Calculated properties

We ran r2SCAN+U+rVV10 on α-Cu3V2O8 [P-1] and found that its unit-cell volume is 152.0 Å³ and its number of formula units Z is 1.

When Co4Be3B [P4/mmm] is calculated with PBEsol, the volume of the conventional unit cell is 65.12 Å³ and the number of formula units Z is 1.

We ran r2SCAN on orthorhombic FeCoPd2AsP [No. 24] and found that its unit cell volume is 316.7 Å³ and its number of atoms in the cell is 24.

When orthorhombic Sc3Rh2In3 [No. 63] is calculated with r2SCAN, the unit cell volume (Z = 4) is 657.0 Å³.